First-principles data

crystal & space group & method & result \\
\hline
TaNb2Fe & I4/mmm & r²SCAN & conventional cell volume 261.6 Å³; number of formula units Z 4 \\
C7H4INO4 & P21/c & r2SCAN+rVV10 & conventional cell volume 797.0 Å³; number of atoms in the cell 68; volume per atom 11.72 Å³ \\
BaSrNi$_{2}$Zn$_{2}$Si$_{4}$ & #21 & r2SCAN+rVV10 & conventional cell volume 359.6 Å³; number of formula units Z 2; volume per atom 17.98 Å³ \\
BaPd(IO$_{3}$)$_{4}$ & #1 & r2SCAN0 & conventional cell volume 300.8 Å³; number of atoms in the cell 18 \\
BaIr$_{2}$Cd$_{5}$ & #71 & r²SCAN & conventional cell volume 381.1 Å³; number of formula units Z 2 \\
V3MoC4 & I4/mmm & r²SCAN & conventional cell volume (Z = 4) 297.8 Å³; volume per atom 9.306 Å³ \\
Y3Ru2Sn & P4/mmm & PET-OMat-S (machine-learned potential) & conventional cell volume (Z = 1) 132.8 Å³; volume per atom 22.13 Å³ \\
Mg$_{2}$VO$_{3}$ & #44 & r²SCAN & conventional cell volume 342.7 Å³; number of atoms in the cell 36; volume per atom 9.520 Å³ \\
In$_{2}$GaP$_{2}$As & #119 & GFN1-xTB (tight binding) & conventional cell volume 302.2 Å³; number of atoms in the cell 12 \\
Mg2Si2P3Bi & C2 & MS1 & conventional cell volume 373.1 Å³; number of formula units Z 2 \\
PdNiCuIn & P-1 & r²SCAN & conventional cell volume (4 atoms) 56.43 Å³; volume per atom 14.11 Å³ \\
CaCu$_{2}$Ga$_{2}$ & #139 & r²SCAN & conventional cell volume 176.1 Å³; number of atoms in the cell 10; volume per atom 17.61 Å³ \\
KAg$_{11}$V$_{4}$O$_{16}$ & #61 & HSE06+D3 & conventional cell volume 1805 Å³; number of formula units Z 4 \\
ilmenite-type zinc metatitanate & #148 & PBE & conventional cell volume (hexagonal axes) 319.4 Å³; number of atoms in the cell 30; volume per atom 10.65 Å³ \\
Li$_{2}$HfS$_{3}$ & #12 & PBE & conventional cell volume (24 atoms) 429.8 Å³; volume per atom 17.91 Å³ \\
Ir$_{7}$Cd & #225 & r²SCAN & conventional cell volume (32 atoms) 469.3 Å³; volume per atom 14.67 Å³ \\